First-principles data

- MAB phase Mn2AlB2 in Cmmm: r2SCAN net magnetic moment μ 0.00 μ_B/atom
- SrMg3 in R-3m, no. 166: r2SCAN shear elastic modulus 18.2 GPa, E 45.2 GPa, Poisson coefficient 0.24, D_calc 2.25 g/cm3, incompressibility K 29.2 GPa, elastic anisotropy index Aᵁ 0.13
- monoclinic vanadium(III) oxide: r2SCAN+U mean atoms-in-molecules (AIM) charge on V 1.94 e, mean atoms-in-molecules (AIM) charge on O -1.29 e
- Y2PdAu in P21/m: r2SCAN density of states at the Fermi level 0.55 per eV per atom